{"compound": "langasite-type TaAl₃Ca₃Si₂O₁₄", "method": "r2SCAN meta-GGA", "maximum polar-mode LO frequency ωLO [cm^-1]": 1054}
{"compound": "β-TcCl₃", "method": "PBEsol+U", "maximum polar-mode LO frequency ωLO [cm^-1]": 351}
{"compound": "CoMgF₆", "space_group": "No. 163", "method": "r2SCAN+U and HSE06", "maximum polar-mode LO frequency ωLO [cm^-1]": 716}
{"compound": "IrCoSr₃O₆", "space_group": "No. 15", "method": "r2SCAN+U and HSE06", "maximum polar-mode LO frequency ωLO [cm^-1]": 660}